SiGe3 (R3m, #160) by DFT-PBE → cell volume V (hexagonal axes) 275.7 Å³, number of formula units Z 3
C15 ZrCr2 (Fd-3m, #227) by DFT-r2SCAN → volume of the conventional unit cell (24 atoms) 359.2 Å³
Pb5Mg2Se2Te5 (R3m, #160) by GFN1-xTB (tight binding) → unit cell volume (hexagonal axes) 1109 Å³, number of atoms in the cell 42
Ba5Sb2OTe (P4/mmm, #123) by DFT-r2SCAN → cell volume (9 atoms) 349.1 Å³, volume per atom 38.79 Å³
HgCdSe2 (P3m1) by SevenNet-0+D3(BJ) (machine-learned potential) → conventional cell volume 116.9 Å³, number of formula units Z 1, volume per atom 29.23 Å³
Li2GeN2 (I4/mmm, #139) by PET-MAD-S 1.6 (machine-learned potential) → conventional cell volume 146.4 Å³, number of formula units Z 2
GeSe2 (Pbcn, #60) by HISS → unit cell volume (12 atoms) 293.0 Å³
lanthanum palladium niobium oxide (La7PdNb24O72) (P1, #1) by DFT-r2SCAN → volume of the conventional unit cell 1460 Å³, number of atoms in the cell 104
Rh-Ni compound Rh3Ni (P-6m2, #187) by DFT-r2SCAN → unit-cell volume 52.39 Å³, number of formula units Z 1, volume per atom 13.10 Å³
barium strontium cadmium arsenide (BaSrCdAs2) (Cmc2_1, #36) by r2SCAN+rVV10 → volume of the unit cell 601.2 Å³, number of atoms in the cell 20
GaAl5As6 (Pmm2) by GFN1-xTB (tight binding) → unit cell volume 264.5 Å³, number of formula units Z 1, volume per atom 22.04 Å³
CaCuGe2O6 (P21/c) by r2SCAN+U → conventional cell volume 470.0 Å³, number of formula units Z 4